Simulation summary

Na2SO4 in I-4 by DFT-PBE -> cell volume 229.9 Å³, number of atoms in the cell 14
cubic antiperovskite Ca3GeO in Pm-3m by DFT-PBEsol -> cell volume (Z = 1) 102.3 Å³, volume per atom 20.45 Å³
NbWAl2Rh2 in Imm2 by DFT-r2SCAN -> cell volume (Z = 2) 177.2 Å³
Sc3Co6CdIn2 in C2/m by DFT-r2SCAN -> cell volume (Z = 2) 349.2 Å³
BaMg2S3 in Immm by DFT-r2SCAN -> cell volume 277.0 Å³, number of formula units Z 2
CeNiSi in I41md by DFT-r2SCAN -> cell volume (12 atoms) 226.6 Å³, volume per atom 18.88 Å³
KLuSnO4 in Pnma by r²SCAN+rVV10 -> cell volume (Z = 4) 380.8 Å³
HoScO2Br2 in P2/c by r²SCAN+rVV10 -> cell volume (60 atoms) 1288 Å³
Na2FeVO4 in C2/m by DFT-PBE -> cell volume (16 atoms) 171.0 Å³
NaLiLa4Co2Zn2B2 in P4mm by r²SCAN+rVV10 -> cell volume (12 atoms) 267.6 Å³
Fe2MnPt3Ni2 in Pmmm by DFT-PBEsol (remark: not the ground state) -> cell volume (Z = 1) 103.2 Å³
Ti3TaCo4 in R-3m by DFT-r2SCAN (remark: doubtful: the cells may be in different spin or electronic states, so their differences needn't come from the stated change) -> cell volume (hexagonal axes) 316.1 Å³, number of formula units Z 3